| crystal | space group | theory | remark | maximum zone-center phonon frequency (no LO-TO splitting) [cm⁻¹] |
|---|---|---|---|---|
| In3 N1 P2 | Imm2 | GGA-PBEsol | without LO-TO splitting | 503 |
| TaO(AsO4) | Cc | r2SCAN meta-GGA | without LO-TO splitting | 1023 |